| compound | method | remark | result |
|---|---|---|---|
| crystal of GaAs grown at anion share 0 and a temperature of 1000 °C, with beryllium doping of 10^18.85 per cm³ | Our DFT code (r2SCAN) | an upper limit | log₁₀ of the concentration of compensating charges in cm⁻³ 12 |
| GaAs, doped with 10^16.87 cm⁻³ Mg, grown at 1000 °C with anion share 0 and 10^−2 bar of hydrogen, annealed at 500 °C | VASP (PBEsol) | - | log₁₀ of the concentration of compensating charges in cm⁻³ 13.99; chemical potential excess over saturation -0.889 eV |
| crystal of MoSe2 grown at anion share 0.7 and a temperature of 1100 °C, with niobium doping of 10^20.51 per cm³ | Our DFT code (r2SCAN) | an upper limit | log₁₀ of the concentration of compensating charges in cm⁻³ 12 |
| crystal of ZnTe grown at anion share 0.2 and a temperature of 650 °C, with arsenic doping of 10^16.7 per cm³ | HSE (33% exact exchange) defect energies in mass action | an upper limit | log₁₀ of the concentration of compensating charges in cm⁻³ 12 |
| diamond (C) crystal grown at a temperature of 1500 °C with 10^19 boron atoms per cubic centimeter | Our DFT code (r2SCAN) | an upper limit | log₁₀ of the concentration of compensating charges in cm⁻³ 12 |
| SnS doped to 10^19 cm⁻³ with lithium, grown at 400 °C in 10^−2.5 bar of hydrogen with the anion chemical potential a fraction 1 of the way from the anion-poor to the anion-rich limit, and subsequently annealed at 275 °C | Our DFT code (r2SCAN) | hydrogen from H2 or its compound with the anion, whichever gives it the lower chemical potential; an upper limit | log₁₀ of the concentration of compensating charges in cm⁻³ 12 |
| 4H polytype of SiC containing 10^17.8 Al dopant atoms/cm³ after growth at 1550 °C with anion share 1 | Our DFT code (r2SCAN) | an upper limit | log₁₀ of the concentration of compensating charges in cm⁻³ 12 |
| AlSb, doped with 10^17.6 cm⁻³ Zn, grown at 400 °C with anion share 0.27 and 10^−1 bar of hydrogen, annealed at 400 °C | HSE (33% exact exchange) defect energies in mass action | an upper limit | log₁₀ of the concentration of compensating charges in cm⁻³ 12 |
| 10^19.4 cm⁻³ B-doped silicon grown at a temperature of 1000 °C | VASP (PBEsol with hybrid band edges) | an upper limit | log₁₀ of the concentration of compensating charges in cm⁻³ 12 |
| SnO, doped with 10^17.4 cm⁻³ Na, grown at 610 °C with anion share 1 | Our DFT code (r2SCAN) | an upper limit | log₁₀ of the concentration of compensating charges in cm⁻³ 12 |
| CuAlO2 grown at 850 °C (anion share 1, Cu share 1) with Be at a doping level of 10^15 cm⁻³ | VASP (PBEsol) | - | log₁₀ of the concentration of compensating charges in cm⁻³ 15.32 |
| MoS2, doped with 10^17.6 cm⁻³ Nb, grown at 700 °C with anion share 0.6 | HSE06 defect energies in mass action | an upper limit | log₁₀ of the concentration of compensating charges in cm⁻³ 12 |
| SnS grown at 300 °C and anion share 1 with Na and Pb doping concentrations of 10^18.52 and 10^18.4 cm⁻³ | HSE (33% exact exchange) defect energies in mass action | an upper limit | log₁₀ of the concentration of compensating charges in cm⁻³ 12 |
| AlN doped to 10^16 cm⁻³ with magnesium, grown at 1400 °C in 10^−1 bar of hydrogen with the anion chemical potential a fraction 1 of the way from the anion-poor to the anion-rich limit, and subsequently annealed at 800 °C | Our DFT code (r2SCAN) | hydrogen from H2 or its compound with the anion, whichever gives it the lower chemical potential; an upper limit | log₁₀ of the concentration of compensating charges in cm⁻³ 12 |
| crystal of MoTe2 grown at anion share 0.3 and a temperature of 800 °C, with niobium doping of 10^20.52 per cm³ | Our DFT code (r2SCAN) | an upper limit | log₁₀ of the concentration of compensating charges in cm⁻³ 12 |
| crystal of WSe2 grown at anion share 0.6 and a temperature of 950 °C, with tantalum doping of 10^20.6 per cm³ | HSE06 defect energies with mass action | an upper limit | log₁₀ of the concentration of compensating charges in cm⁻³ 12 |
| crystal of BAs grown at anion share 0.25 and a temperature of 700 °C, with beryllium doping of 10^19.43 per cm³ | Our DFT code (r2SCAN) | an upper limit | log₁₀ of the concentration of compensating charges in cm⁻³ 12 |
| crystal of GaSe grown at anion share 1 and a temperature of 600 °C, with arsenic doping of 10^15.3 per cm³ | Our DFT code (r2SCAN) | an upper limit | log₁₀ of the concentration of compensating charges in cm⁻³ 12 |